monoclinic B2 Ga2 Nb3 Ta1 [Cm, #8] by PET-OMat-S (machine-learned potential) → cell volume V 246.0 Å³, number of atoms in the cell 16
tetragonal Ca1 Se2 Sn1 [I41/amd, #141] by r²SCAN → cell volume V (16 atoms) 431.0 Å³
rhombohedral Fe2 I1 Li1 O6 [R3, #146] by SevenNet-0 (machine-learned potential) → unit cell volume (hexagonal axes) 353.0 Å³, number of atoms in the cell 30, volume per atom 11.77 Å³
cubic Ag1 Cu2 Sn1 [Fm-3m, #225] by WC → cell volume V (16 atoms) 246.0 Å³
trigonal Hf1 P4 Zr3 [P-3m1, #164] by GGA-PBEsol → unit cell volume 287.7 Å³, number of formula units Z 2
triclinic Cl7 La2 Tl1 [P1, #1] by HSE → unit cell volume 347.5 Å³, number of atoms in the cell 10, volume per atom 34.75 Å³
triclinic Au2 Cr1 Pd4 [P1, #1] by r²SCAN → volume of the conventional unit cell (14 atoms) 218.5 Å³
monoclinic Ag2 Cd2 Mg1 [C2/m, #12] by r²SCAN → cell volume 188.6 Å³, number of formula units Z 2
monoclinic Al4 As5 Ga1 [Cm, #8] by MACE-MPA-0 (machine-learned potential) → volume of the conventional unit cell 468.9 Å³, number of formula units Z 2, volume per atom 23.44 Å³
CoRu3Cu4 [P4mm] by r²SCAN → unit-cell volume (8 atoms) 98.14 Å³
tetragonal Co1 Mg1 Mn4 Ni4 [P4/m, #83] by r²SCAN → unit cell volume 124.5 Å³, number of formula units Z 1
Ti3Rh2Cd3 [P-62m] by r²SCAN → volume of the unit cell (8 atoms) 137.6 Å³